Calculated properties

We ran r2SCAN+SOC on holes in Ba2AuInO4 (space group P4/mmm, tetragonal) and found that its S (900 K, doping 1e+18 cm⁻³) is 845 μV K⁻¹, its S (900 K, doping 1e+19 cm⁻³) is 646 μV K⁻¹, its S (900 K, doping 1e+20 cm⁻³) is 448 μV K⁻¹ and its S (900 K, doping 1e+21 cm⁻³) is 252 μV K⁻¹.
When KLi2SbI6 (space group R-3) is calculated with r2SCAN shifted to the HSE06 gap+SOC, the direct absorption onset at α = 1 μm⁻¹ is 3.05 eV, the computed excess of the optical onset over the energy gap is 0.07 eV, the direct absorption onset at α = 10 μm⁻¹ is 3.05 eV, the absorption coefficient at 589 nm from direct transitions is 0.00 per μm and the ideal PCE at 0.5 μm absorber thickness (direct transitions only) is 3.9 %.